- trigonal O6 Pd1 Sr1 Te1 [#149]: DFT (r2SCAN) (remark: signs depend on the cell's orientation) piezoelectric constant d14 -2.4 pC/N, piezoelectric constant d22 -2.9 pC/N
- triclinic Ba1 La1 Nb1 O6 Zn1 [#1]: DFT (r2SCAN) (remark: signs depend on the cell's orientation) piezoelectric constant d11 0.4 pC/N, piezoelectric constant d12 -2.6 pC/N, piezoelectric constant d13 2.9 pC/N, piezoelectric constant d14 -1.4 pC/N, piezoelectric constant d15 -5.2 pC/N, piezoelectric constant d16 -0.6 pC/N
- β-SeO2: r²SCAN+rVV10 and r²SCAN (remark: signs depend on the cell's orientation) piezoelectric constant d15 55.6 pC/N, piezoelectric constant d24 21.2 pC/N, piezoelectric constant d31 2.8 pC/N, piezoelectric constant d32 -13.7 pC/N, piezoelectric constant d33 36.8 pC/N
- orthorhombic Bi6 Ca4 O13 [#38]: DFT (r2SCAN) (remark: signs depend on the cell's orientation) piezoelectric constant d15 -0.3 pC/N, piezoelectric constant d24 -14.8 pC/N, piezoelectric constant d31 8.3 pC/N, piezoelectric constant d32 -12.4 pC/N, piezoelectric constant d33 -3.4 pC/N
- monoclinic Ca4 Hf4 O11 [#6]: DFT (r2SCAN) (remark: signs depend on the cell's orientation) piezoelectric constant d11 -4.4 pC/N, piezoelectric constant d12 1.7 pC/N, piezoelectric constant d13 0.2 pC/N, piezoelectric constant d15 0.5 pC/N, piezoelectric constant d24 -4.1 pC/N, piezoelectric constant d26 -1.2 pC/N
- monoclinic Ba1 S3 V1 [#9]: r²SCAN and HSE06 (remark: signs depend on the cell's orientation) piezoelectric constant d11 -11.8 pC/N, piezoelectric constant d12 3.6 pC/N, piezoelectric constant d13 -0.5 pC/N, piezoelectric constant d15 18.3 pC/N, piezoelectric constant d24 -7.3 pC/N, piezoelectric constant d26 0.1 pC/N
- Hf3Pd4Sb4 [I-42m]: DFT (r2SCAN) (remark: signs depend on the cell's orientation) piezoelectric constant d14 2.5 pC/N, piezoelectric constant d36 2.5 pC/N
- tetragonal Bi4 Ni4 Zr3 [#121]: DFT (r2SCAN) (remark: signs depend on the cell's orientation) piezoelectric constant d14 -3.0 pC/N, piezoelectric constant d36 -2.5 pC/N
- monoclinic Bi5 Cu1 S8 [#5]: DFT (r2SCAN) (remark: signs depend on the cell's orientation) piezoelectric constant d14 1.3 pC/N, piezoelectric constant d16 9.6 pC/N, piezoelectric constant d21 -24.9 pC/N, piezoelectric constant d22 47.6 pC/N, piezoelectric constant d23 20.6 pC/N, piezoelectric constant d25 2.0 pC/N
- hexagonal In3 O4 P1 [#173]: DFT (r2SCAN) (remark: signs depend on the cell's orientation) piezoelectric constant d14 -2.9 pC/N, piezoelectric constant d15 -1.0 pC/N, piezoelectric constant d31 -1.6 pC/N, piezoelectric constant d33 3.0 pC/N
- tetragonal Al2 Bi1 P1 [#122]: r²SCAN+rVV10 and r²SCAN (remark: signs depend on the cell's orientation) piezoelectric constant d14 2.2 pC/N, piezoelectric constant d36 2.7 pC/N
- AuAsO4 [I-4]: DFT (r2SCAN) (remark: signs depend on the cell's orientation) piezoelectric constant d14 1.5 pC/N, piezoelectric constant d15 7.4 pC/N, piezoelectric constant d31 0.9 pC/N, piezoelectric constant d36 9.1 pC/N